Computed values

DFT (r2SCAN) predicts that La13Nd6O28 (lanthanum neodymium oxide) (R-3m, #166) has a conventional cell volume (hexagonal axes, 141 atoms) of 2284 Å³.
optB88-vdW predicts that Cd3CaO4 (Cmmm) has a conventional cell volume (16 atoms) of 217.3 Å³.
DFT (r2SCAN) predicts that intermetallic BaAgSn (P63/mmc, #194) has a conventional cell volume (6 atoms) of 197.4 Å³.
DFT (PBEsol) predicts that CsRbK2Br4 (cesium rubidium potassium bromide) (P2/m, #10) has a conventional cell volume of 313.0 Å³ and a number of formula units Z of 1.
vdW-DF2 gives intermetallic BaZnGa3 (I-4m2, #119) a conventional cell volume (10 atoms) of 262.1 Å³.
PET-MAD-S 1.6 (machine-learned potential) predicts that MgSnAs2 (Pna21) has a conventional cell volume of 445.5 Å³, a number of formula units Z of 4 and a volume per atom of 27.84 Å³.
DFT (r2SCAN) predicts that Zr3Ga9H (P-3m1) has a conventional cell volume of 208.8 Å³ and a number of atoms in the cell of 13.
DFT (r2SCAN) gives Ti2TaWC4 (titanium tantalum tungsten carbide) (R-3m, #166) a conventional cell volume (hexagonal axes, Z = 3) of 250.1 Å³.